DFT results

| Compound | Symmetry | Functional | Result |
|---|---|---|---|
| vanadium nickel phosphide V₂NiP₃ | C2/m | DFT-r2SCAN | formation energy from the elements -0.73 eV atom⁻¹ |
| intermetallic Hf₃IrPd₂Al₃ | P6̄2m | DFT-r2SCAN | real part of the dielectric function at 633 nm 1.5; ε″(633 nm) 27 |
| Sn₃SbAs₂ | P3̄m1 | r2SCAN+rVV10 | shear modulus G 39 GPa; Young's modulus E 98 GPa |
| potassium holmium bismuth telluride K₄Ho₃BiTe₈ | R3̄m | r2SCAN+rVV10 | minimum holmium–tellurium bond distance d_min 3.08 Å; minimum bismuth–tellurium bond distance d_min 3.13 Å; minimum potassium–tellurium bond distance d_min 3.45 Å |